Calculated properties

DFT (r2SCAN) predicts that ZrO2 (#61) has an energy difference ΔE with respect to the P3121 phase of -341.6 meV per atom.